DFT results

Q: What does MACE-MPA-0 (machine-learned potential) give for the gallium aluminum antimonide Ga₃AlSb₄ (Cm)?
A: The volume of the conventional unit cell is 477.2 Å³ and the number of formula units Z is 2.

Q: What does r²SCAN give for the vanadium boride V₃B₈ (Fmmm)?
A: The unit cell volume is 362.1 Å³ and the number of formula units Z is 4.

Q: What does r²SCAN give for the strontium nickel silicide SrNiSi (Pnma)?
A: The conventional cell volume is 272.4 Å³ and the number of formula units Z is 4.

Task: estimate the MACE-MPA-0 (machine-learned potential) result for Y2Si3N4O3 (P-421m).
Answer: cell volume V 287.8 Å³ and number of formula units Z 2

Task: estimate the r2SCAN+U result for the zinc tungsten oxide Zn₂W₃O₈ (P2₁3).
Answer: conventional cell volume 601.6 Å³ and number of atoms in the cell 52

Q: What does SevenNet-l3i5 (machine-learned potential) give for orthorhombic lanthanum orthotantalate?
A: The cell volume V is 337.2 Å³ and the number of formula units Z is 4.

Q: What does GGA-PBEsol give for the Cr-Co-Ir compound Cr₂Co₃Ir₃ (Fmmm) (remark: doubtful)?
A: The volume of the unit cell is 383.5 Å³, the number of atoms in the cell is 32 and the volume per atom is 11.98 Å³.

Q: What does GGA-PBEsol give for the Cu-Au-In compound CuAuIn (Imma)?
A: The cell volume (Z = 4) is 223.9 Å³.

Q: What does HSE give for ottemannite (ditin trisulfide)?
A: The unit-cell volume (Z = 4) is 506.5 Å³.

Q: What does r²SCAN give for the lanthanum ruthenium carbide LaRuC₂ (P4₁)?
A: The cell volume is 240.2 Å³ and the number of formula units Z is 4.

Task: estimate the r2SCAN+rVV10 result for Rb2SeCl6 (Fm-3m).
Answer: cell volume 976.0 Å³ and number of formula units Z 4

Task: estimate the HSE result for SiGeO₄ (Pnc2).
Answer: volume of the unit cell 100.0 Å³, number of formula units Z 2 and volume per atom 8.334 Å³

Task: estimate the r2SCAN+U result for Na₃MoO₄Cl (P4/nmm).
Answer: unit cell volume (18 atoms) 295.0 Å³

Task: estimate the GGA-PBEsol result for the Ti-Cu-Al compound TiCuAl₂ (P4/mmm).
Answer: cell volume 57.12 Å³ and number of atoms in the cell 4

Q: What does GGA-PBEsol give for the cesium indium bismuth iodide Cs₂InBiI₆ (Fm3̄m)?
A: The conventional cell volume (40 atoms) is 1896 Å³ and the volume per atom is 47.39 Å³.

Task: estimate the PBE+D3(BJ) result for B2NP (Pmm2).
Answer: conventional cell volume (Z = 2) 95.36 Å³